Calculated properties

| Compound | Space group | Theory | Volume [Å³ per atom] |
|---|---|---|---|
| ZnAu₄Y | C2/m | DFT-r2SCAN | 19.6 |